We ran r2SCAN on a (10-10) slab of InNiLa<sub>3</sub>S<sub>7</sub> in P6<sub>3</sub> (S-terminated, with S and La beneath, from the bulk band edges) and found that its valence band maximum below the vacuum level is 5.73 eV.

When a two-dimensional (2D) nanosheet of Mo<sub>2</sub>S<sub>2</sub>SeTe (both in-plane lattice constants changed by +1.6%) is calculated with r2SCAN+rVV10 (remark: doubtful), the valence band maximum below the vacuum level is 5.88 eV.

We ran HSE06 on a (102) slab of Al<sub>2</sub>MgSiN<sub>4</sub> in I-42m (terminated by 2 N, with MgAl<sub>2</sub>Si beneath, from the bulk band edges) and found that its valence band maximum below the vacuum level is 6.63 eV.

We ran r2SCAN on a (010) slab of Pb<sub>4</sub>MgS<sub>4</sub>Se in C2/m (8.2 Å thick film) and found that its valence band maximum below the vacuum level is 4.94 eV.

We ran r2SCAN on a (20-1) slab of Pr<sub>3</sub>Si<sub>2</sub>S<sub>8</sub>Br in C2/c (remark: 4f levels left out) and found that its valence band maximum below the vacuum level is 6.65 eV.

When the (100) surface of ZrCl4 in P2/c is calculated with r2SCAN+rVV10, the valence band maximum below the vacuum level is 8.29 eV.

When a (110) slab of beta-silicon triboride (B-terminated, with 2 B beneath, from the bulk band edges) is calculated with r2SCAN, the valence band maximum below the vacuum level is 4.89 eV.

When a two-dimensional (2D) nanosheet of InSbGeTe<sub>4</sub> in R3m (1-layer-thick film) is calculated with rev-vdW-DF2 (remark: doubtful), the valence band maximum below the vacuum level is 4.99 eV.

We ran HSE06 on a (210) slab of rock-salt magnesium oxide (MgO-terminated, with MgO beneath, from the bulk band edges) and found that its valence band maximum below the vacuum level is 6.24 eV. Experimentally, MgO (Fm-3m) has a surface ionisation energy of 6.7 eV (MIES).

When a sheet of PbZnSeTe is calculated with HISS (remark: doubtful), the valence band maximum below the vacuum level is 6.45 eV.

When a (101) slab of GaCd<sub>2</sub>AgS<sub>4</sub> in I-42m (terminated by a half layer of Ag, with S beneath, from the bulk band edges) is calculated with r2SCAN, the valence band maximum below the vacuum level is 6.01 eV.

We ran r2SCAN on a (100) slab of NbSnO<sub>3</sub>F in Pna2<sub>1</sub> and found that its valence band maximum below the vacuum level is 6.31 eV.

We ran r2SCAN on a (102) slab of Co<sub>4</sub>Si<sub>3</sub>O<sub>12</sub> in I-42d (non-spin-polarized) and found that its valence band maximum below the vacuum level is 6.20 eV.

When a (20-1) slab of ZnCu<sub>2</sub>GeTeS<sub>3</sub> in Cm (Ge-terminated, with 2 S beneath, from the bulk band edges) is calculated with r2SCAN, the valence band maximum below the vacuum level is 5.30 eV.

We ran HSE06 on a (001) slab of MgGaVO4 (magnesium gallium vanadium oxide) in Imma (terminated by 2 O over 2 Mg, from the bulk band edges) and found that its valence band maximum below the vacuum level is 5.82 eV.

We ran r2SCAN on a (310) slab of Rh<sub>4</sub>CoNiO<sub>8</sub> in F-43m and found that its valence band maximum below the vacuum level is 5.09 eV.

We ran HSE06 on a (011) slab of CuYSrSe<sub>2</sub>S in Cmcm (Cu-terminated, with Se beneath, from the bulk band edges) and found that its valence band maximum below the vacuum level is 5.97 eV.

When a (110) slab of SrGeN<sub>2</sub> in I-42d (8.0 Å thick film) is calculated with PBEsol, the valence band maximum below the vacuum level is 4.15 eV.

When a (130) slab of PdBaS<sub>2</sub> in Cmcm (S-terminated, with BaS beneath, from the bulk band edges) is calculated with HSE06, the valence band maximum below the vacuum level is 5.05 eV.

When a (20-3) slab of Li<sub>2</sub>Sr<sub>4</sub>O<sub>10</sub> in C2/m is calculated with r2SCAN, the valence band maximum below the vacuum level is 4.92 eV.

We ran HSE06 on a (100) slab of cubic calcium metatantalate (terminated by a half layer of CaO<sub>2</sub>, with O beneath, from the bulk band edges) and found that its valence band maximum below the vacuum level is 7.94 eV.

We ran r2SCAN+rVV10 on a (001) slab of C<sub>4</sub>H<sub>6</sub>HgN<sub>8</sub> in I4<sub>1</sub>/a (terminated by a half layer of Hg, with N, 2 N (out of N<sub>2</sub>H), CN, H (out of N<sub>2</sub>H), H, H, C, a half layer of Hg and N beneath, from the bulk band edges) and found that its valence band maximum below the vacuum level is 7.49 eV.

When a (100) slab of ErLi<sub>5</sub>O<sub>4</sub> in P2/c is calculated with r2SCAN (remark: 4f levels left out), the valence band maximum below the vacuum level is 4.10 eV.

We ran PBEsol on the (10-14) surface of MgHfN2 in R-3m and found that its valence band maximum below the vacuum level is 4.14 eV.

When a (010) slab of AlGaB<sub>2</sub>P<sub>4</sub> in Cm (8.7 Å thick film) is calculated with r2SCAN, the valence band maximum below the vacuum level is 5.61 eV.

We ran r2SCAN on a (111) slab of ZrSr<sub>2</sub>O<sub>4</sub> in Pbam (terminated by 2 O, with SrO beneath, from the bulk band edges) and found that its valence band maximum below the vacuum level is 4.57 eV.

We ran r2SCAN+rVV10 on a (001) slab of In<sub>4</sub>CuAg<sub>3</sub>Te<sub>8</sub> in P-4 (terminated by a half layer of Te, with AgIn, 2 Te and CuIn beneath, from the bulk band edges) and found that its valence band maximum below the vacuum level is 4.59 eV.

When a (010) slab of strontium diselenite in P-1 (O-terminated, with O and O beneath, from the bulk band edges) is calculated with r2SCAN, the valence band maximum below the vacuum level is 7.40 eV.

When the (101) surface of Cd2GeP4 in Pnma (ending in 2 Cd over P, from the bulk band edges) is calculated with HSE06, the valence band maximum below the vacuum level is 4.93 eV.

We ran HSE06 on a (110) slab of ZrSi<sub>2</sub>O<sub>6</sub> in C2/c (O-terminated, with ZrO beneath, from the bulk band edges) and found that its valence band maximum below the vacuum level is 8.21 eV.

We ran r2SCAN on a (001) slab of β-indium sulfide (terminated by 2 S, with 2 In, 2 S and In beneath, from the bulk band edges) and found that its valence band maximum below the vacuum level is 6.32 eV.

We ran r2SCAN on the (010) surface of BaWO4 in P21/c (ending in half a plane of O over half a plane of O, O, O, BaW, half a plane of O and O, from the bulk band edges) and found that its valence band maximum below the vacuum level is 6.81 eV.